DFT results

tetragonal WGaAl2 [I4/mmm, tetragonal] by MACE-MPA-0 (machine-learned potential) -> lowest ω_opt(Γ) (< 0 if imaginary) 109.3 cm-1
Rb2HfBr4I2 [C2/m] by DFT-PBEsol -> lowest ω_opt(Γ) (< 0 if imaginary) 18.79 cm-1
rhombohedral Zr3Si3N8 [R-3m, rhombohedral] by HISS+SOC -> lowest ω_opt(Γ) (< 0 if imaginary) 158.6 cm-1
tetragonal TiNiCu2 [P4/nmm, tetragonal] by EAM (force field) (remark: doubtful: it relaxed to a cell whose proportions differ from the given one's by over 8%) -> lowest ω_opt(Γ) (< 0 if imaginary) 91.85 cm-1
rhombohedral Ag2CaPbBr6 [R3, rhombohedral] by LC-ωPBE+SOC -> lowest ω_opt(Γ) (< 0 if imaginary) 29.87 cm-1
rhombohedral V7Rh6 [R-3m, rhombohedral] by SevenNet-0 (machine-learned potential) -> lowest ω_opt(Γ) (< 0 if imaginary) 47.45 cm-1
Ba4PTe2I [I4/mmm] by DFT-r2SCAN -> lowest ω_opt(Γ) (< 0 if imaginary) 37.35 cm-1
rhombohedral Pb3MgSnTe5 [R3m, rhombohedral] by PET-OMat-S (machine-learned potential) -> lowest ω_opt(Γ) (< 0 if imaginary) 28.11 cm-1
hexagonal MoTe2 by rVV10 -> lowest ω_opt(Γ) (< 0 if imaginary) 22.93 cm-1
rhombohedral ordered Sn0.25Ge0.75 [R-3m, rhombohedral], +1% [11-20] uniaxial strain by DFT-r2SCAN -> lowest ω_opt(Γ) (< 0 if imaginary) 40.29 cm-1
tetragonal VPt4 [I4/m, tetragonal] by SevenNet-l3i5 (machine-learned potential) -> lowest ω_opt(Γ) (< 0 if imaginary) 73.44 cm-1
NbAuLi [Cmme], at 6 GPa by PET-OMat-S (machine-learned potential) -> lowest ω_opt(Γ) (< 0 if imaginary) 38.41 cm-1
monoclinic Cu3Sn4 [C2/m, monoclinic], +3.38% [100]/[010] shear strain by DFT-PBEsol -> lowest ω_opt(Γ) (< 0 if imaginary) 67.18 cm-1
monoclinic LaBrI2 [P21/m, monoclinic] by r²SCAN+D3(BJ) -> lowest ω_opt(Γ) (< 0 if imaginary) 59.51 cm-1, mean clamped-ion dielectric constant 4.906, direction-averaged n(0) 2.215
rhombohedral C5N4 [R3c, rhombohedral], at 1 GPa by MACE-MPA-0+D3(BJ) (machine-learned potential) -> lowest ω_opt(Γ) (< 0 if imaginary) 19.91 cm-1
rhombohedral In2Ga3P3As2 [R3m, rhombohedral], biaxial ε∥ = +0.5%, (11-20) plane by MACE-MPA-0+D3(BJ) (machine-learned potential) -> lowest ω_opt(Γ) (< 0 if imaginary) 38.29 cm-1
tetragonal Zr4NiPd [I422, tetragonal] by DFT-PBEsol -> lowest ω_opt(Γ) (< 0 if imaginary) 115.6 cm-1
Cs2CaO2 [P-3m1] by DFT-PBEsol -> lowest ω_opt(Γ) (< 0 if imaginary) 43.99 cm-1, mean clamped-ion dielectric constant 4.954, lattice thermal conductivity (κxx + κyy + κzz)/3 at 300 K 1.962 W/m·K, in-plane (⊥ c) lattice thermal conductivity at 300 K 2.713 W/m·K, κL along the c axis at 300 K 0.460 W/m·K, direction-averaged lattice contribution to the thermal conductivity at 300 K with every element isotopically pure 1.962 W/m·K
hexagonal MnAu5 [P-62m, hexagonal] by DFT-PBEsol -> lowest ω_opt(Γ) (< 0 if imaginary) 52.90 cm-1
rhombohedral Hf2V3Co [R-3m, rhombohedral], -1% [11-20] uniaxial strain by DFT-HSE06 -> lowest ω_opt(Γ) (< 0 if imaginary) 37.10 cm-1
rhombohedral In2Ga2PAs3 [R3m, rhombohedral], biaxial ε∥ = +1%, (10-10) plane by DFT-r2SCAN -> lowest ω_opt(Γ) (< 0 if imaginary) 40.24 cm-1
triclinic C8H12N4 [P-1, triclinic], at 1 GPa by HSE06+D3(BJ) -> lowest ω_opt(Γ) (< 0 if imaginary) 81.99 cm-1
hexagonal MoN2 [P-6m2, hexagonal], biaxial ε∥ = -3%, (0001) plane by DFT-r2SCAN -> lowest ω_opt(Γ) (< 0 if imaginary) 597.8 cm-1, lattice thermal conductivity (κxx + κyy + κzz)/3 at 300 K 203.1 W/m·K, in-plane (⊥ c) lattice thermal conductivity at 300 K 180.8 W/m·K, direction-averaged lattice contribution to the thermal conductivity at 300 K with every element isotopically pure 290.0 W/m·K
BiSbSe2Te [P21/m] by r²SCAN+D3(BJ) -> lowest ω_opt(Γ) (< 0 if imaginary) 39.45 cm-1
orthorhombic IF3 [Cmc21, orthorhombic], at 4 GPa by DFT (LDA) (remark: doubtful: it relaxed to a cell whose proportions differ from the given one's by over 8%) -> lowest ω_opt(Γ) (< 0 if imaginary) 104.0 cm-1
monoclinic ordered Mg0.5Cd0.5O [C2/c, monoclinic] by SevenNet-l3i5 (machine-learned potential) -> lowest ω_opt(Γ) (< 0 if imaginary) -67.51 cm-1
KLuO2 [P63/mmc], +4.5% shear strain between [1-100] and [11-20] by DFT-r2SCAN -> lowest ω_opt(Γ) (< 0 if imaginary) 41.47 cm-1
TiAuCl6 [P-1] by r²SCAN+D3(BJ) -> lowest ω_opt(Γ) (< 0 if imaginary) 64.84 cm-1
tetragonal K2CdZrO4 [I-4, tetragonal] by DFT-r2SCAN -> lowest ω_opt(Γ) (< 0 if imaginary) 81.71 cm-1, mean clamped-ion dielectric constant 3.072, direction-averaged n(0) 1.753, linear birefringence (e-ray index minus o-ray index) -0.035